Within DFT-r2SCAN, Cu3SCl2 (space group No. 44) is found to have a conventional cell volume of 226.4 Å³ and a number of formula units Z of 2.

Within DFT-PBEsol, CSi7 (space group No. 156) is found to have a conventional cell volume (Z = 1) of 139.4 Å³.

Sr4Ag4Te3SBr4 (space group I4mm) was studied in PET-OMAD-S (machine-learned potential), where its conventional cell volume (32 atoms) equals 838.6 Å³.

Within DFT-PBEsol, CuAl2O4 (copper(II) aluminate) (space group No. 227) is found to have a conventional cell volume of 528.8 Å³ and a number of formula units Z of 8.

Within AM05, ErVO4 (space group I41/amd) is found to have a conventional cell volume of 309.8 Å³, a number of atoms in the cell of 24 and a volume per atom of 12.91 Å³.

WNi4Ag3 (space group No. 139) was studied in DFT-r2SCAN, where its conventional cell volume (16 atoms) equals 217.0 Å³.

Within DFT-r2SCAN, Cu2ZnGeTeS3 (space group Cm) is found to have a conventional cell volume of 327.4 Å³, a number of formula units Z of 2 and a volume per atom of 20.46 Å³.

Within DFT-PBEsol, cubic caesium germanium bromide is found to have a conventional cell volume of 166.0 Å³ and a number of atoms in the cell of 5.

CdO (cadmium monoxide) (space group No. 225) was studied in DFT-PBE, where its conventional cell volume (Z = 4) equals 109.4 Å³ and its volume per atom equals 13.68 Å³.

Within DFT (LDA), NaCdPS4 (space group I-4) is found to have a conventional cell volume (14 atoms) of 347.5 Å³.

Ni4SnGe (space group Pmn21) was studied in DFT-r2SCAN, where its conventional cell volume (12 atoms) equals 151.8 Å³.

A15 V3Pt (space group Pm-3n) was studied in PET-OMAD-S (machine-learned potential), where its conventional cell volume (8 atoms) equals 107.4 Å³.